Simulation summary

With r2SCAN, intrinsic part, bands filled at 300 K, we obtain for Ti3ON (No. 161) a r²SCAN intrinsic SHC for a spin current polarized along its flow direction of 37 ħ/e S/cm and a spin Hall conductivity (r2SCAN) of -66 ħ/e S/cm.

Calculations on Pd8Te (No. 139) with r2SCAN, intrinsic part, bands filled at 300 K yield a r²SCAN intrinsic SHC for a spin current polarized along its flow direction of 138 ħ/e S/cm and a spin Hall conductivity (r2SCAN) of 819 ħ/e S/cm.